DFT results

## Te₂Se in P6₃mc, #186, uniaxial strain ε = +2% along [11̄00]
HSE06+D3 results
c: 12.57 angstrom
density: 6.151 g/cc
mean nearest-neighbour distance: 2.865 angstrom
shortest Te–X distance (X in the first shell): 2.812 angstrom
longest Te–X distance (X = first-shell neighbor): 2.988 angstrom
average transverse strain: -0.600 %

## ordered Mg₀.₅Zn₀.₅Se in R3m, #160, biaxial ε∥ = +0.8%, (101̄0) plane
HSE06 hybrid DFT results
c: 40.81 angstrom
density: 4.120 g/cc
mean nearest-neighbour distance: 2.509 angstrom
shortest Zn–X distance (X in the first shell): 2.477 angstrom
longest Zn–X distance (X = first-shell neighbor): 2.514 angstrom
strain perpendicular to the (101̄0) plane: -0.697 %